Calculations on Cs3Na3MgI8 [R-3m] with r²SCAN+rVV10 yield an E_form of -1.50 eV atom⁻¹.

Calculations on KMgB₃O₆ [C222₁] with DFT-r2SCAN yield a calculated density of 2.14 g/cm³ and an E_coh per atom of 6.04 eV atom⁻¹.

Calculations on Y₃Co₄B₄N₃ (103) [I4/mmm] (top layer half a plane of Y, then Y and Co) with DFT-r2SCAN yield an Y surface-atom displacement along the outward normal, referenced to the slab center of -0.16 Å.

With DFT-HSE06, we obtain for Ag2BeSiSe4 [I-4] a calculated minimum direct band gap of 2.45 eV.

Calculations on TaN2F4 [P-1] (on the lattice of VN2F4) with rVV10 yield a lowest optical-branch frequency at the BZ center (negative for an imaginary mode) of 38.80 cm⁻¹.

Calculations on BaAgTe₂S₄ [I4̄2m] with r²SCAN+rVV10 yield a real relative permittivity (n² − k²) at 633 nm of -2.9 and a dielectric loss factor ε″ at 633 nm wavelength of 8.9.

Calculations on P-3m1 Ag2BaS2(0001) on Fm-3m Rb2PtCl6(111) with r²SCAN+rVV10 yield a work of separation (WoS) of 0.37 J/m², a smallest cross-interface atomic separation of 2.78 Å and an interface dipole (ID) of 0.46 eV.

With DFT-r2SCAN, we obtain for HfNbCAs [P3̄m1] an unscreened free-carrier plasma energy ħω_p of 3.18 eV, a lowest plasmon excitation energy of 20.98 eV, a solar-weighted absorptance of an optically thick sample of 45 %, a visible light transmittance of a 10 nm film of 27 %, a hyperbolic spectral bandwidth Δ(ħω) of 0.00 eV and a mean interband ε″ (800–2500 nm) of 41.

Calculations on RuNbO₄ [I4₁md] with DFT-r2SCAN yield a mean atomic volume of 11.2 Å3/atom.

With r²SCAN + SOC, we obtain for hole transport in Sr₄Bi₂O [I4mm] (remark: The undoped crystal's own electrons and holes change the coefficient by 10 μV/K or more up to 10¹⁸ per cm³ at 900 K, and the second set's often at heavier doping and lower temperature too. Those values hang on the gap, and on giving electrons and holes the same relaxation time. r2SCAN usually makes a gap too narrow. HSE06 gives these bands a gap of 0.88 eV) a Seebeck coefficient at 600 K and a carrier concentration of 1e+18 cm⁻³ of 500 uV/K, a Seebeck coefficient at 600 K and a carrier concentration of 1e+19 cm⁻³ of 308 uV/K, a Seebeck coefficient at 600 K and a carrier concentration of 1e+20 cm⁻³ of 141 uV/K and a Seebeck coefficient at 600 K and a carrier concentration of 1e+21 cm⁻³ of 32 uV/K.

Calculations on RhOSe [P3̄] with r²SCAN+rVV10 (remark: the magnetic order is undecided) yield a maximum local moment m_max of 0.20 μB, a volume magnetization μ_0M of 0.05 T, an abs(P(E_F)) of 22 % and an E(lowest non-FM order) − E(FM) of 0.0 meV per magnetic atom.

Calculations on NaTe [R3m] with GLLB-SC yield a calculated smallest direct gap of 0.899 eV.